PET-OMat-S (machine-learned potential) run on tetragonal Pb3Cd2S5 in I4/mmm, No. 139, +1.5% biaxial strain in the (100) plane, other dimensions held finished: elastic strain energy = 4.375 meV/atom, avg. in-plane stress (+ = tension) = 1.811 GPa
PET-OMat-S+D3(BJ) (machine-learned potential) run on CsCl-type potassium hydride in Pm-3m, No. 221, +2.4% biaxial strain in the (001) plane finished: elastic strain energy = 3.653 meV/atom, avg. in-plane stress (+ = tension) = 1.242 GPa